Calculated properties

* amorphous Si49Sr44Ti7 oxynitride with 14% N: r2SCAN (remark: a learned potential made the glass) energy of formation (E$_{form}$) -2.865 eV atom⁻¹
* amorphous Ta$_{16.2}$Si$_{12.6}$Y$_{5.4}$Sc$_{1.8}$O$_{38.3}$N$_{25.6}$: r2SCAN (remark: a learned potential made the glass) energy of formation (E$_{form}$) -2.272 eV atom⁻¹
* amorphous Si$_{24.6}$Mg$_{11.7}$Ti$_4$O$_{41.2}$N$_{18.5}$: r2SCAN (remark: a learned potential made the glass) energy of formation (E$_{form}$) -2.322 eV atom⁻¹